DFT results

1. monoclinic Ru6Al2GaB6 [C2/m], cell parameters taken from Fe6Al2GaB6: PBEsol+DMFT Sommerfeld coefficient γ 21.62 mJ/(mol K²)
2. Mn12Sn5 [R32], on the lattice of Mn12Ge5: PBEsol+DMFT Sommerfeld coefficient γ 176.8 mJ/(mol K²)
3. cubic cobalt (Co) [Pm-3n]: PBEsol+DMFT Sommerfeld coefficient γ 22.13 mJ/(mol K²); vs measured: Co (P63/mmc): Sommerfeld coefficient = 4.73 mJ/(mol K²) (low-temperature specific heat)
4. orthorhombic CoNi5 [Cmmm]: PBEsol+DMFT Sommerfeld coefficient γ 142.32 mJ/(mol K²)